First-principles data

NbAuAl (P6₃/mmc, No. 194) by r2SCAN-L → unit cell volume (Z = 2) 100.9 Å³
Hf₄Ge₃C (Pm-3m, No. 221) by DFT (r2SCAN) → unit-cell volume 143.9 Å³, number of formula units Z 1
TiMoRu₂As₂ (P-4m2, No. 115) by DFT (r2SCAN) → unit cell volume (6 atoms) 100.3 Å³
Pd₈Ga (I4/mmm, No. 139) by GFN1-xTB (tight binding) → cell volume V 277.6 Å³, number of atoms in the cell 18
Bi3GaSe6 (P21/m) by DFT (r2SCAN) → unit cell volume 593.4 Å³, number of atoms in the cell 20
YScV₂O₈ (I-4, No. 82) by r2SCAN+D3(BJ) → unit-cell volume 263.9 Å³, number of atoms in the cell 24
rock-salt ScS (Fm-3m, No. 225) by DFT-PBEsol → conventional cell volume (8 atoms) 136.8 Å³, volume per atom 17.11 Å³
Cs4NiPtAs4 (C2/m) by DFT (r2SCAN) → volume of the conventional unit cell 667.0 Å³, number of formula units Z 2